First-principles data

Cs3YF6 in P21/c was studied in r²SCAN, where its Bader volume averaged over Cs sites equals 37.2 Å^3, its Bader volume averaged over Y sites equals 12.3 Å^3 and its Bader volume averaged over F sites equals 18.7 Å^3. Within r2SCAN+rVV10, Ag1 Br6 Sb1 Tl1 in P3̄1c is found to have a Bader volume averaged over Tl sites of 27.3 Å^3, a Bader volume averaged over Ag sites of 19.2 Å^3, a Bader volume averaged over Sb sites of 19.7 Å^3 and a Bader volume averaged over Br sites of 36.9 Å^3. Within r²SCAN, Al6 Pd1 Y1 in P4/mmm is found to have a Bader volume averaged over Y sites of 17.5 Å^3, a Bader volume averaged over Pd sites of 33.7 Å^3 and a Bader volume averaged over Al sites of 15.8 Å^3. Ga8 Sc2 Zn1 in P4/mmm was studied in r²SCAN, where its Bader volume averaged over Sc sites equals 11.4 Å^3, its Bader volume averaged over Zn sites equals 14.5 Å^3 and its Bader volume averaged over Ga sites equals 19.2 Å^3. Fe1 Ir1 Ta1 Zn1 in F4̄3m was studied in r²SCAN, where its Bader volume averaged over Ta sites equals 13.1 Å^3, its Bader volume averaged over Fe sites equals 12.2 Å^3, its Bader volume averaged over Ir sites equals 20.4 Å^3 and its Bader volume averaged over Zn sites equals 11.2 Å^3. Br6 In1 K2 La1 in P2₁/c was studied in r2SCAN+rVV10, where its Bader volume averaged over K sites equals 22.5 Å^3, its Bader volume averaged over La sites equals 21.6 Å^3, its Bader volume averaged over In sites equals 31.1 Å^3 and its Bader volume averaged over Br sites equals 43.7 Å^3. Zr2Ta2Rh in I4/mmm was studied in r²SCAN, where its Bader volume averaged over Zr sites equals 14.9 Å^3, its Bader volume averaged over Ta sites equals 20.3 Å^3 and its Bader volume averaged over Rh sites equals 22.9 Å^3. Pa1 Pu1 S3 in Pnma was studied in r²SCAN, where its Bader volume averaged over Pa sites equals 20.4 Å^3, its Bader volume averaged over Pu sites equals 20.3 Å^3 and its Bader volume averaged over S sites equals 23.9 Å^3.